{"formula": "Si34B44C22 glass (at.%, 2.098 g/cc)", "xc": "r²SCAN+rVV10", "remark": "a learned potential made the glass; the alloy has partly unmixed", "calculated pressure [GPa]": -7.5}
{"formula": "Si50N39H11 glass (2.552 g/cc)", "xc": "r²SCAN+rVV10", "remark": "a learned potential made the glass", "calculated pressure [GPa]": -1.4}
{"formula": "B39H35N26 glass (2.630 g/cc)", "xc": "r²SCAN+rVV10", "remark": "a learned potential made the glass; the glass is under strong stress", "calculated pressure [GPa]": 33.0}
{"formula": "Si89H11 glass (2.263 g/cc)", "xc": "r²SCAN+rVV10", "remark": "a learned potential made the glass", "calculated pressure [GPa]": 2.2}
{"formula": "B60H33C7 glass (1.481 g/cc)", "xc": "r²SCAN+rVV10", "remark": "a learned potential made the glass; the alloy has partly unmixed", "calculated pressure [GPa]": -0.2}
{"formula": "B47C53 glass (at.%, 2.710 g/cc)", "xc": "r²SCAN+rVV10", "remark": "a learned potential made the glass", "calculated pressure [GPa]": 8.6}